DFT results

* CuAl [P6/mmm], uniaxial [1-100] strain of +2.4%: r2SCAN+D4 D(E) averaged from about 0.2 eV below to about 0.2 eV above E_F 0.281 states/eV per atom, uniaxial tensile stress (negative in compression) 3.353 GPa
* GaV [Cmcm]: PET-OMat-S (machine-learned potential) (remark: without LO-TO splitting) maximum zone-center phonon frequency (no LO-TO splitting) 295 1/cm
* cubic Laves phase Al2Gd: phonons alone in PBEsol, with the spins held in order, at 300 K phonon-limited electrical resistivity at 300 K 23.00 μΩ-cm, mean free path of conduction electrons at 300 K limited by lattice vibrations alone 10.6 nm
* WNbO4 [Cmmm]: MS2 D(E) averaged from about 0.2 eV below to about 0.2 eV above E_F 0.493 states/eV per atom
* CuSc2Y [Cmcm]: GGA-PBEsol bulk modulus 62 GPa
* Zn3Ba4F14 [P-62m]: r2SCAN + spin-orbit coupling energy separation of the spin-split valence bands 0.00 meV, conduction band spin-splitting energy 0.00 meV
* Ti2K2O5 [C2/m]: r²SCAN stiffness matrix element C44 30.0 GPa, stiffness matrix element C55 36.2 GPa, stiffness matrix element C66 51.1 GPa, stiffness matrix element C15 -0.9 GPa, stiffness matrix element C25 9.4 GPa, stiffness matrix element C35 -2.2 GPa
* Zr2Ni2InBi [I-42d]: r²SCAN vibrational contribution to the free energy at 50 K 30 meV atom⁻¹, vibrational contribution to the free energy at 100 K 26 meV atom⁻¹, vibrational contribution to the free energy at 200 K 8 meV atom⁻¹, vibrational contribution to the free energy at 298 K -22 meV atom⁻¹, vibrational contribution to the free energy at 600 K -156 meV atom⁻¹, vibrational contribution to the free energy at 1000 K -394 meV atom⁻¹
* TaTiLuO6 [P21/c]: r²SCAN G-modulus 79 GPa, modulus of elasticity in tension 205 GPa
* SnFeRb2Cl6 [Immm]: r2SCAN+U+rVV10 magnitude of the Fe spin magnetic moment with spin-orbit coupling 3.57 μB
* K3SeO4F [I4/mcm], interstitial H: HSE06 trap level E_t − E_v (+/-) 3.89 eV, trap depth E_c − E_t (+/-) 2.32 eV
* Ta4WRu3 [I4/mmm]: r²SCAN number of electrons in occupied 5d states per Ta atom 3.8, occupied Ta 5d band center relative to the Fermi level -3.56 eV, number of electrons in occupied 5d states per W atom 5.2, occupied W 5d band center relative to the Fermi level -2.91 eV, number of electrons in occupied 4d states per Ru atom 7.3, occupied Ru 4d band center relative to the Fermi level -3.71 eV
* SD-Li2PO2N, at a temperature of 300 K: r²SCAN a-axis lattice thermal conductivity of a single 100 nm grain 8.8 W/m·K, b-axis κ_ph within one 100 nm crystallite 11 W/m·K, c-axis lattice thermal conductivity of a single 100 nm grain 15 W/m·K
* ZnO0.979Te0.021 [P63mc], random-alloy phase: r²SCAN mean separation between nearest-neighbor zinc and oxygen atoms 1.98 Å, mean separation between nearest-neighbor zinc and tellurium atoms 2.48 Å
* Ir5MoNb4 [P4/mmm]: r²SCAN ⟨q_Bader⟩(Nb) 1.20 e, ⟨q_Bader⟩(Mo) 0.91 e, ⟨q_Bader⟩(Ir) -1.14 e
* BaRaCaTeO6 [F-43m]: GGA-PBEsol low-frequency dielectric constant 19
* PtEuH6 [R-3m], europium-151 Mössbauer spectra: r²SCAN Eu isomer shift relative to EuF3 -13.6 mm/s, Mössbauer quadrupole coupling of europium 5.17 mm/s, EFG V_zz (Eu) 4.11 ×10²¹ V/m², EFG asymmetry parameter η at the Eu site 0.00
* PdCaAs [P-6m2]: r²SCAN number of electrons in occupied 4d states per Pd atom 9.4, occupied Pd 4d band center relative to the Fermi level -3.10 eV, number of electrons in occupied 4s states per As atom 1.7, occupied As 4s band center relative to the Fermi level -11.11 eV, number of electrons in occupied 4p states per As atom 4.2, occupied As 4p band center relative to the Fermi level -2.85 eV
* Pd14MgSb [P4/mmm]: r²SCAN interband imaginary permittivity ε″ at 3 eV 10, interband imaginary permittivity ε″ at 5 eV 5.3
* Al2GaCo [Cmcm], biaxial ε_∥ = -3%, (010) plane: GGA-PBEsol D(E) averaged from about 0.2 eV below to about 0.2 eV above E_F 0.327 states/eV per atom, total energy per atom referenced to zero strain 15.73 meV atom⁻¹, mean in-plane stress (negative in compression) -6.417 GPa
* Al2LiNaTe4 [I-4]: r2SCAN+rVV10 shifted to the HSE06 gap photon energy hν at the 1 per micron onset of direct absorption 3.49 eV, computed offset of the absorption onset above the band gap 0.27 eV, photon energy hν at the 10 per micron onset of direct absorption 3.68 eV, direct optical absorption coefficient α at λ = 589 nm 0.00 per μm, ideal solar cell efficiency for a 0.5 μm thick absorber with direct absorption only 1.3 %
* Li4CrPu3S8 [R-3m]: r²SCAN magnetization 0.65 T
* RuLaBa2O6 [R-3], biaxial ε_∥ = +0.75%, (0001) plane: HSE06 (remark: not the ground state) cell length a 6.107 Å, unit-cell parameter c 14.52 Å, ρ 6.488 g/cc, average nearest-neighbour interatomic distance 2.160 Å, minimum distance from Ba to its nearest neighbors 2.786 Å, d_max from Ba to its first coordination shell 3.094 Å
* ZnCu2Sr2O2S2 [I4/mmm]: r²SCAN ΔE_hull 76 meV atom⁻¹, cohesive energy 4.37 eV/atom, ρ 5.44 g/cc